Computed values

Calculations on NbLaBa2O6 (C2/m, monoclinic) (uniaxially strained by +2% along [100], zero transverse strain) with HSE06 yield a lowest optical-branch frequency at the BZ center (negative for an imaginary mode) of 12.52 cm⁻¹.
Calculations on Ca8Pd2Ag (Cm) with r2SCAN yield an EFG tensor eigenvalue Vzz for Pd of -6.11 ×10²¹ V/m², an asymmetry parameter η of the Pd EFG tensor of 0.37, an absolute value of the nuclear quadrupole coupling constant of palladium of 97.6 MHz, a highest Pd NQR frequency of 28.5 MHz, an EFG tensor eigenvalue Vzz for Ag of -4.43 ×10²¹ V/m² and an asymmetry parameter η of the Ag EFG tensor of 0.80.
Calculations on AlGaGe2S6 (P312) with HSE06+D3 yield an atomic volume of 20.7 Å³/atom.
Calculations on the (001) facet of ZnRh3Y4 (Pmmm, orthorhombic) (top layer YRh, then YRh and YZn and, on the other side, top layer YRh, then YZn) with r2SCAN yield a mean surface energy γ of 1.36 J m-2 and a half the trace of the mean surface stress tensor (tensile positive) of 1.9 N/m.
With r2SCAN, we obtain for Fe3Co (R-3m) a C11 of 359 GPa, a C12 of 119 GPa, a C13 of 120 GPa, a C33 of 327 GPa, a C44 of 92.7 GPa and a C14 of -29.8 GPa.
With HSE06, we obtain for Zr at the Y position (Zr_Y) in orthorhombic AlYO3 a (+1/0) CTL above the VBM of 5.47 eV, a donor ionization energy (+1/0) of 1.96 eV, an acceptor ionization energy (0/-1) of 6.43 eV, a (0/-1) CTL below the CBM of 1.00 eV, a (-1/-2) CTL above the VBM of 7.23 eV and a (-1/-2) CTL below the CBM of 0.20 eV.
Calculations on Al at the Be position (Al_Be) in antifluorite Be2C with HSE06 yield a (+1/0) CTL above the VBM of 1.89 eV and a donor ionization energy (+1/0) of 0.02 eV.
With r2SCAN, we obtain for Nd(ClO4)3 (P63/m) an electronic dielectric constant of 2.54, an ionic dielectric constant of 3.75, a refractive index n of 1.59, a birefringence δ of 0.044, an optical reflectivity at photon energies below Eg of 0.053 and an electronic polarizability αe of 17.9 Å³ per formula unit.
Calculations on KCl with LDA yield a B0 of 24 GPa. In experiments on KCl (Fm-3m), the bulk modulus is 17.4 GPa (ultrasonic).
With r2SCAN with spin–orbit coupling, we obtain for holes in ordered Mg0.75Cd0.25O (Pmmm, orthorhombic) a Seebeck coefficient at 900 K and a carrier concentration of 1e+18 cm⁻³ of 732 μV K⁻¹, a Seebeck coefficient at 900 K and a carrier concentration of 1e+19 cm⁻³ of 533 μV K⁻¹, a Seebeck coefficient at 900 K and a carrier concentration of 1e+20 cm⁻³ of 336 μV K⁻¹ and a Seebeck coefficient at 900 K and a carrier concentration of 1e+21 cm⁻³ of 154 μV K⁻¹.
Calculations on Nb6PbCs2Br18 (R-3, rhombohedral) with r2SCAN+rVV10 yield an EFG tensor eigenvalue Vzz for Nb of -6.22 ×10²¹ V/m², an asymmetry parameter η of the Nb EFG tensor of 0.02, an absolute value of the nuclear quadrupole coupling constant of niobium of 48.1 MHz and a highest Nb NQR frequency of 8.01 MHz.
Calculations on MgZn2-type Re2Dy with r2SCAN yield an ε″ (interband, 0.5 eV) of 73, an ε″ (interband, 0.75 eV) of 74, an ε″ (interband, 1 eV) of 51, an ε″ (interband, 1.25 eV) of 49, an ε″ (interband, 1.5 eV) of 39 and an ε″ (interband, 2 eV) of 27.